Crystal & Space group & Method & Other spins edge below the valence band top [eV] & Other spins edge above the conduction band bottom [eV] \\
\hline
RbLiPu2S4 & Cmcm & DFT-r2SCAN & 1.79 & 0.94 \\
orthorhombic rubidium potassium fluoride Rb5KF7 & Cmcm, No. 63 & DFT-r2SCAN & 0.01 & 5.21 \\
orthorhombic barium cobalt fluoride Ba2CoF6 & Cmce, No. 64 & r²SCAN+U & 0.59 & 1.05 \\
trigonal CmSiBO5 & P31, No. 144 & DFT-r2SCAN & 0.04 & 0.02 \\
rhombohedral cesium cerium yttrium selenide Cs4CeY3Se8 & R-3m, No. 166 & r²SCAN+rVV10 & 1.48 & 0.03 \\
triclinic C12H12Br2Cl2CuN2 & P-1, No. 2 & r²SCAN+rVV10 & 0.58 & 1.35 \\
tetragonal barium europium palladium oxide BaEu2PdO5 & P4/mbm, No. 127 & DFT-r2SCAN & 0.27 & 2.58 \\
RbCaNpBr6 & P-31c & r²SCAN+U & 1.55 & 0.85 \\
orthorhombic Ce2SiO4Te & Pbcm, No. 57 & r²SCAN+U & 0.03 & 0.76 \\
Cs2AcNpSe4 & P2/m & r²SCAN+rVV10 & 1.61 & 0.22 \\
monoclinic gadolinium silver bromide GdAg3Br6 & C2, No. 5 & r²SCAN+rVV10 & 0.01 & 0.35 \\
rhombohedral nickel palladium oxide Ni3PdO6 & R3, No. 146 & r²SCAN+U & 0.76 & 1.10 \\
Eu2(SO4)3 & R-3c & DFT-r2SCAN & 0.20 & 3.91 \\
Cs4Pa3UO12 & Im-3m & DFT-r2SCAN & 1.38 & 0.01 \\
trigonal thallium scandium plutonium bromide TlScPuBr6 & P-31c, No. 163 & r²SCAN+U & 3.12 & 0.22 \\
monoclinic BaCr(PO4)2 & C2/m, No. 12 & r²SCAN+U & 0.43 & 2.32 \\
triclinic strontium cobalt oxide Sr2Co2O5 & P1, No. 1 & r²SCAN+U & 0.14 & 0.55 \\
triclinic C24H20Mn3N10O10 & P-1, No. 2 & r²SCAN+rVV10 & 0.12 & 0.02 \\
monoclinic potassium radium americium oxide K3Ra2AmO6 & C2/m, No. 12 & DFT-r2SCAN & 0.90 & 1.44 \\
monoclinic cesium plutonium tin telluride CsPuSnTe3 & P21/m, No. 11 & r²SCAN+rVV10 & 0.26 & 0.32 \\
rhombohedral strontium yttrium fluoride Sr13Y6F43 & R3, No. 146 & DFT-r2SCAN & 6.47 & 0.70 \\
rhombohedral manganese platinum oxide Mn3PtO8 & R-3m, No. 166 & r²SCAN+U+rVV10 & 0.29 & 0.78 \\
BaCa2F7 & C2/m & DFT-r2SCAN & 0.19 & 7.81 \\
monoclinic manganese zirconium fluoride MnZrF6 & C2/m, No. 12 & r²SCAN+U+rVV10 & 2.85 & 0.06 \\